Calculated properties

Q: What does r2SCAN meta-GGA give for Mg2FeRuGe2 [Ibam]?
A: The states at the Fermi level per eV per atom of its element (Fe 3d) is 0.30, the states at the Fermi level per eV per atom of its element (Ru 4d) is 0.42, the states at the Fermi level per eV per atom of its element (Ge 4s) is 0.021 and the states at the Fermi level per eV per atom of its element (Ge 4p) is 0.19.

Q: What does r2SCAN meta-GGA give for the Ba-Pd-Au compound Ba2PdAu3 [Pmm2, No. 25]?
A: The states at the Fermi level per eV per atom of its element (Ba 5d) is 0.38, the states at the Fermi level per eV per atom of its element (Pd 4d) is 0.21 and the states at the Fermi level per eV per atom of its element (Au 5d) is 0.058.

Q: What does r2SCAN+rVV10 give for La4SbAsSe2 [P2/m, No. 10]?
A: The states at the Fermi level per eV per atom of its element (Se 4p) is 0.054.

Task: estimate the r2SCAN meta-GGA result for the La-Rh-In compound LaRh3In2 [P6/mmm, No. 191].
Answer: states at the Fermi level per eV per atom of its element (La 5d) 0.30, states at the Fermi level per eV per atom of its element (La 4f) 0.040, states at the Fermi level per eV per atom of its element (Rh 4d) 0.56, states at the Fermi level per eV per atom of its element (In 5s) 0.036 and states at the Fermi level per eV per atom of its element (In 5p) 0.53

Q: What does r2SCAN meta-GGA give for HfZrTiPd4As4 [Pm, No. 6]?
A: The states at the Fermi level per eV per atom of its element (Hf 5d) is 0.15, the states at the Fermi level per eV per atom of its element (Zr 4d) is 0.12, the states at the Fermi level per eV per atom of its element (Ti 3d) is 0.35, the states at the Fermi level per eV per atom of its element (Pd 4d) is 0.056, the states at the Fermi level per eV per atom of its element (As 4s) is 0.003 and the states at the Fermi level per eV per atom of its element (As 4p) is 0.059.

Q: What does r2SCAN meta-GGA give for the Ca-Cu-Au-Zn compound CaCuAu4Zn2 [R-3m, No. 166]?
A: The states at the Fermi level per eV per atom of its element (Ca 3d) is 0.40, the states at the Fermi level per eV per atom of its element (Cu 3d) is 0.098, the states at the Fermi level per eV per atom of its element (Au 5d) is 0.062 and the states at the Fermi level per eV per atom of its element (Zn 3d) is 0.006.

Q: What does r2SCAN meta-GGA give for Rh2CuSn4 [R-3m]?
A: The states at the Fermi level per eV per atom of its element (Rh 4d) is 0.41, the states at the Fermi level per eV per atom of its element (Cu 3d) is 0.11, the states at the Fermi level per eV per atom of its element (Sn 5s) is 0.057 and the states at the Fermi level per eV per atom of its element (Sn 5p) is 0.33.

Q: What does r2SCAN+rVV10 give for La6SnS5 [C2/m]?
A: The states at the Fermi level per eV per atom of its element (La 5d) is 0.60, the states at the Fermi level per eV per atom of its element (La 4f) is 0.13, the states at the Fermi level per eV per atom of its element (Sn 5s) is 0.001, the states at the Fermi level per eV per atom of its element (Sn 5p) is 0.24 and the states at the Fermi level per eV per atom of its element (S 3p) is 0.052.